Calculated properties

| crystal | space group | theory | result |
|---|---|---|---|
| Hf₃AlC₂ MAX phase | - | r²SCAN | unit cell volume (Z = 2) 182.9 Å³ |
| Ca₂TiS₄ | Cmmm | r²SCAN | volume of the conventional unit cell 337.0 Å³; number of atoms in the cell 14 |
| YAlPAs | Cc | HSE | cell volume (Z = 4) 355.5 Å³ |
| stannite Cu₂ZnSiTe₄ | I-42m | PET-OMAD-S (machine-learned potential) | volume of the conventional unit cell (Z = 2) 418.7 Å³ |
| Sc6RuGa2 | P-62m | PET-OMat-S (machine-learned potential) | volume of the conventional unit cell (Z = 1) 188.1 Å³ |
| ZrNb | P2₁/m | GGA-PBEsol | conventional cell volume 78.62 Å³; number of atoms in the cell 4; volume per atom 19.66 Å³ |
| strontium thioaluminate | Cccm | r²SCAN | conventional cell volume 795.5 Å³; number of atoms in the cell 28 |
| Fe₃Pt₆NiAg₂ | C2/m | EAM (force field) | unit-cell volume (Z = 2) 329.3 Å³ |